Calculated properties

At the hybrid DFT (HSE06) level, rhombohedral Pb2MgSnTe4 in R3m (-2% equibiaxial strain in (11-20)) shows a lowest optical phonon at the zone centre (negative if imaginary) of 29.29 cm⁻¹.
According to hybrid DFT (HSE06), chlorine substituting for oxygen in monoclinic HgCdO2 in C2/m (remark: The perfect crystal gains by a distortion that a defect or a carrier set off in another calculation, so it is probably unstable at 0 K, and these numbers are for the undistorted form) has a transition level above valence band (+1/0) of 1.91 eV and a transition level below conduction band (+1/0) of 0.07 eV.
At the hybrid DFT (HSE06) level, La2Pd3PtAgGa3 in Cm (-3% biaxial strain in the (001) plane, other dimensions held) shows a calculated band gap of 0.00 eV.
At the DFT (r2SCAN) level, tetragonal CaRhPtSi2 in I-4m2 shows a resistivity times mean free path along worst axis of 15.7 ×10⁻¹⁶ Ω m².
At the hybrid DFT (HSE06) level, monoclinic LiLa2US6 in P2_1/c shows a calculated least direct gap of 2.79 eV.
According to r²SCAN with HSE06 band edges, a vanadium self-interstitial in columbite-type MgV2O6 (remark: further charges may be stable) has a unpaired electrons (charge +5) of 0.00, a unpaired electrons (charge +4) of 1, a unpaired electrons (charge +2) of 3, a unpaired electrons (charge +1) of 4 and a unpaired electrons (charge 0) of 5.
According to hybrid DFT (HSE06), orthorhombic LiCuPaTe3 in Cmcm has a calculated band gap of 0.91 eV.
According to DFT (r2SCAN), Ca5Al2 in Ibam has a mean Bader basin volume (Ca) of 18.7 Å³ and a mean Bader basin volume (Al) of 65.4 Å³.
At the DFT (r2SCAN) level, NiIrB in F-43m shows a reflectance (450 nm) of 52 %, a reflectance (550 nm) of 67 %, a reflectance (633 nm) of 68 % and a reflectance (650 nm) of 67 %.
At the DFT (r2SCAN) level, the antiperovskite Mn3PtN (110) surface (terminated by half a plane of Mn over MnPtN) shows an outer atoms move out from slab middle (Mn) of -0.29 Å.
According to PBEsol+D3(BJ), Si3GeO8 in Cc (remark: doubtful: it includes the strain energy of another functional's geometry) has an energy of mixing from SiO2 and GeO2 in the C2/c structure of 11.02 meV/atom.
At the DFT (r2SCAN) level, monoclinic BiGaO3 in Cm (remark: signs depend on the cell's orientation) shows a second-harmonic coefficient (d11) of -8.49 pm/V, a second-harmonic coefficient (d12) of -8.31 pm/V, a second-harmonic coefficient (d32) of 3.88 pm/V, a second-harmonic coefficient (d33) of 2.04 pm/V, a second-harmonic coefficient (d13) of 1.01 pm/V and a second-harmonic coefficient (d31) of 0.41 pm/V.
At the DFT (r2SCAN) level, orthorhombic NdMnSi2 in Cmcm shows an elastic constant (C44) of 77.7 GPa, an elastic constant (C55) of 75.7 GPa and an elastic constant (C66) of 83.6 GPa.
At the DFT (r2SCAN) level, the (110) surface of Zr3P in P42/n (ending in 2 Zr over ZrP) shows a work function of 3.09 eV.
According to DFT (r2SCAN), cubic NaBa4B3N6 in Im-3m has a static permittivity of 16.6.
At the DFT (r2SCAN) level, Sm2B4O9 in P-1 shows an energy of formation of -3.10 eV/atom.